With r²SCAN, we obtain for Fe3Re5 in Cmmm, no. 65 a unit cell volume (Z = 2) of 208.3 Å³ and a volume per atom of 13.02 Å³. Calculations on Mg10Sc3N2 in R-3m, no. 166 with r²SCAN yield a unit cell volume (hexagonal axes, 45 atoms) of 891.0 Å³. With HSE12s, we obtain for Co2ZrLa in P4/mmm, no. 123 a unit cell volume of 74.32 Å³ and a number of atoms in the cell of 4. With EAM (force field), we obtain for Ag11CuTi4 in Pm-3m, no. 221 a unit cell volume (16 atoms) of 278.5 Å³. Calculations on Ta3Al in Cmcm with revTPSS yield a unit cell volume of 272.5 Å³ and a number of atoms in the cell of 16. With optB88-vdW, we obtain for ZnNiLu2 in Fm-3m, no. 225 a unit cell volume of 300.6 Å³ and a number of formula units Z of 4. With r²SCAN+U, we obtain for MoSc2MgO6 in P1, no. 1 a unit cell volume of 113.3 Å³, a number of atoms in the cell of 10 and a volume per atom of 11.33 Å³. With HSE06+D3, we obtain for Co2Sr3O5Br2 in Cmce, no. 64 a unit cell volume of 764.6 Å³, a number of atoms in the cell of 48 and a volume per atom of 15.93 Å³. Calculations on GaIn2As2Sb in Cm, no. 8 with PBEsol yield a unit cell volume of 339.0 Å³, a number of formula units Z of 2 and a volume per atom of 28.25 Å³. With r²SCAN, we obtain for Ir3U2Si5 in Ibam, no. 72 a unit cell volume of 671.2 Å³, a number of formula units Z of 4 and a volume per atom of 16.78 Å³. With r²SCAN, we obtain for Ga4CdP4Se in R3m, no. 160 a unit cell volume (hexagonal axes) of 649.3 Å³ and a number of atoms in the cell of 30. Calculations on AuPtRh2Mg4 in R-3m, no. 166 with PBEsol yield a unit cell volume (hexagonal axes) of 364.4 Å³ and a number of atoms in the cell of 24. Calculations on Sn4In3Ba2 in Cmce, no. 64 with r²SCAN yield a unit cell volume of 1103 Å³, a number of atoms in the cell of 36 and a volume per atom of 30.64 Å³. Calculations on 1T-platinum disulphide with rVV10 yield a unit cell volume of 57.30 Å³, a number of formula units Z of 1 and a volume per atom of 19.10 Å³. With r²SCAN, we obtain for AlIn2As3 in I-4m2, no. 119 a unit cell volume of 317.5 Å³ and a number of atoms in the cell of 12. With r²SCAN+rVV10, we obtain for BaB2Br8 in C2/c a unit cell volume (Z = 4) of 1332 Å³. Calculations on zinc-blende scandium(III) nitride with r²SCAN yield a unit cell volume of 116.5 Å³, a number of atoms in the cell of 8 and a volume per atom of 14.57 Å³. Calculations on Fe5Ba2O10 in R-3m, no. 166 with r²SCAN yield a unit cell volume (hexagonal axes, Z = 6) of 1326 Å³. With PBEsol, we obtain for LiH (lithium hydride) in P63/mmc, no. 194 (remark: doubtful) a unit cell volume (Z = 2) of 37.47 Å³. With LDA, we obtain for GaIr2Ti in I4/mmm, no. 139 a unit cell volume of 110.8 Å³ and a number of formula units Z of 2. With vdW-DF-cx, we obtain for Hf4AgCu in P4/mmm a unit cell volume (6 atoms) of 114.1 Å³ and a volume per atom of 19.02 Å³. Calculations on Ca2O2Cl3 in C2/m, no. 12 with r²SCAN yield a unit cell volume of 305.4 Å³ and a number of formula units Z of 2. With r²SCAN, we obtain for NbMg4O5 in I4/m, no. 87 a unit cell volume of 197.3 Å³ and a number of formula units Z of 2. Calculations on sodalite-type C4A3 with rigid-ion Morse (force field) yield a unit cell volume of 672.1 Å³, a number of atoms in the cell of 46 and a volume per atom of 14.61 Å³.